When W2(PO4)3 [R-3] is calculated with r²SCAN+U, the electron effective mass m* is 9.90 m_e.
When Sc2CI2 [P-3m1] is calculated with r²SCAN+rVV10, the electron effective mass m* is 0.61 m_e.
We ran r²SCAN+rVV10 on K6Po2O [P-3m1] and found that its electron effective mass m* is 0.26 m_e.
When NdMoO4Cl [Pbam] is calculated with r²SCAN, the electron effective mass m* is 2.50 m_e.
We ran TASK on Cu2CdGeS4 [I-42m] and found that its electron effective mass m* is 0.21 m_e.
When V(OH)F [P212121] is calculated with r²SCAN+U, the electron effective mass m* is 0.52 m_e.
When RbTaOCl4 [C2] is calculated with r²SCAN+rVV10, the electron effective mass m* is 2.00 m_e.
We ran r²SCAN+rVV10 on RbAgZrSe3 [P21/m] and found that its electron effective mass m* is 0.83 m_e.